Calculated properties

Within r²SCAN+rVV10, Fm-3m Cu(111) on P212121 BaGeO3(001) is found to have a minimum interfacial distance of 2.03 Å and an interfacial dipole shift of 2.10 eV.

MnZnO₂ in P4̄m2, No. 115 was studied in PET-OMat-S (machine-learned potential), where its cell volume per atom equals 13.3 A^3/atom.

Within GGA-PBEsol, GaAl₃N₂As₂ in P3m1, No. 156 is found to have a minimum optical phonon frequency ω_min at the Γ point (imaginary modes negative) of 54.34 cm-1.

Within TASK, Lu₅YO₉ in P3m1, No. 156 is found to have a reciprocal of the direction-averaged inverse hole effective mass of 1.148 m_0.

Li₃B₇O₁₂ in P1̄, No. 2 was studied in r²SCAN, where its ∂Eg/∂p equals 87.1 meV/GPa, its theoretical volume deformation potential of the band gap aV equals -4.94 eV, its theoretical derivative of the smallest direct gap with respect to ln V equals -4.97 eV and its bulk modulus B equals 56.7 GPa.

Cs₃Cd(NO₃)I₄ in Pnma, No. 62 was studied in r²SCAN+rVV10, where its energy above the ground-state hull equals 0.0 meV per atom, its cohesive energy Ec equals 3.17 eV per atom, its calculated density equals 4.31 g/cm^3 and its formation energy with SOC equals -1.261 eV per atom.

NiBi₂ in C2/m, No. 12 (at 0.5 GPa) was studied in r²SCAN, where its unit cell dimension a equals 12.96 Å, its lattice constant b equals 4.051 Å, its lattice parameter c equals 5.541 Å, its calculated density equals 11.07 g/cm^3, its mean nearest-neighbour distance equals 2.681 Å and its minimum distance from Bi to its nearest neighbors equals 2.715 Å.

paramontroseite VO2 in Pnma was studied in r²SCAN+U, where its net magnetization equals 0.36 T.

Within r²SCAN+rVV10, Ba2CaP2 in P21/c is found to have a conduction-band effective mass of 1.20 m_0.

CsLiTeBr₄Cl₂ in C2, No. 5 was studied in GGA-PBEsol, where its static relative permittivity equals 8.8.

Y₂SbP in R3̄m, No. 166 was studied in r²SCAN+rVV10, where its second-order elastic constant C11 equals 136 GPa, its second-order elastic constant C12 equals 38.9 GPa, its second-order elastic constant C13 equals 54.7 GPa, its second-order elastic constant C33 equals 130 GPa, its second-order elastic constant C44 equals 67.0 GPa and its second-order elastic constant C14 equals 19.2 GPa.

ZnIn₂SnP₄ in I4̄2m, No. 121 was studied in r²SCANh, where its cell volume per atom equals 24.0 A^3/atom.

O_Se in cristobalite-like GeSe₂ in I4̄2d, No. 122 (in the growth that favours it most) was studied in r²SCAN+rVV10 with HSE06 band edges, where its E_form (EF at midgap) equals 0.71 eV.

Within r²SCAN, CoPtNi₂(100) surface in I4̄m2, No. 119 (5.4 Å film) is found to have a work function Φ of 4.90 eV.

Nd₃Tl in Pm3̄m, No. 221 was studied in r²SCAN (remark: metallic, and in good metals electrons carry most of the heat), where its bulk modulus divided by modulus of rigidity equals 1.66, its speed of longitudinal sound waves equals 2.95 km/s, its shear-wave speed cs equals 1.70 km/s, its average speed of sound equals 1.89 km/s, its T_Debye equals 179 K and its minimum phonon thermal conductivity equals 0.36 W/mK.

Within r²SCAN, LaScIn2N4 in C2/m (remark: without LO-TO splitting) is found to have a highest phonon wavenumber at q = 0 (without LO–TO splitting) of 575 cm-1.

Within r²SCAN+rVV10, CH₄MoN₂O₄ in P2/c, No. 13 is found to have an energy above the ground-state hull of 21 meV per atom, a cohesive energy Ec of 4.76 eV per atom and a calculated density of 2.86 g/cm^3.

Within r²SCAN, Ca₅Si₂N₆ in C2/c, No. 15 is found to have an rms vibrational amplitude of calcium along a single axis at T = 0 K of 0.050 Å, an rms vibrational amplitude of silicon along a single axis at T = 0 K of 0.041 Å and an rms vibrational amplitude of nitrogen along a single axis at T = 0 K of 0.057 Å.

Within r²SCAN+rVV10, LaNCl₃ in P1̄, No. 2 is found to have a conduction-band effective mass of 5.90 m_0.

Nb₁₀C₇ in C2/m, No. 12 was studied in r²SCAN, where its compression modulus equals 236 GPa.

Ba₂Pt₃AgZn₄ in P4̄m2, No. 115 was studied in r²SCAN, where its Ba 5d contribution to N(EF) in states per eV per Ba atom equals 0.46, its Pt 5d contribution to N(EF) in states per eV per Pt atom equals 0.22, its Ag 4d contribution to N(EF) in states per eV per Ag atom equals 0.035 and its Zn 3d contribution to N(EF) in states per eV per Zn atom equals 0.006.

RaLaCuTe₃ in Cmcm, No. 63 was studied in r²SCAN+rVV10, where its formation enthalpy equals -1.50 eV per atom.

CoFe in C2/m (+3% biaxial strain in the (001) plane, other dimensions held) was studied in EAM (force field), where its strain energy per atom equals 19.30 meV per atom and its half-trace of the in-plane stress tensor (compression negative) equals 8.452 GPa.

MgTiO(BO₃) in P2₁/c, No. 14 was studied in r²SCAN+U, where its valence-band hole effective mass at an angle of 7° to the reciprocal axis a* equals 34 m_0.

Within HSE, Cl migration by the interstitial mechanism in GeO2 in P3121 (α-quartz, charge -1) is found to have a migration energy along [0 0 1] of 0.15 eV.

the interface between Cu₃Ta and SiO₂ was studied in r²SCAN (remark: a learned potential made the glass), where its WF_eff equals 4.035 eV, its separated-electrode WF equals 4.167 eV and its unrelaxed W_sep equals 0.566 J/m².

Within r²SCAN+rVV10, YUSe4 in C2/m is found to have a theoretical minimum direct energy gap of 1.09 eV and a theoretical band gap in the presence of spin-orbit coupling of 0.88 eV.

Within r²SCAN, GaSnGe₂ in I4̄2d, No. 122 is found to have an optical absorption per unit volume of a small spherical particle in water between 400 and 700 nm of 12 μm²/μm³ and an optical absorption per unit volume of a small spherical particle in water between 700 and 1350 nm of 14 μm²/μm³.

Within r²SCAN, Sr₄Bi₆O₁₉ in I23, No. 197 is found to have a compression modulus of 54 GPa.

Within r²SCAN, BiInO₃ in R3̄, No. 148 is found to have a mean Bader charge on bismuth atoms of 1.92 e, a mean Bader charge on indium atoms of 1.93 e and a mean Bader charge on oxygen atoms of -1.28 e.

I4/mmm Pt2Si(100) on I4/mmm Ba2ZnN2(001) was studied in r²SCAN+rVV10 with HSE06 band edges (remark: this method failed a lab check: a barrier's change between two metals on one substrate), where its φBn equals 0.97 eV and its φBp equals 0.21 eV.

SrPd₄Sn₆ in I4̄2m, No. 121 was studied in r²SCAN, where its mean imaginary part of the interband dielectric function from 800 to 2500 nm equals 45.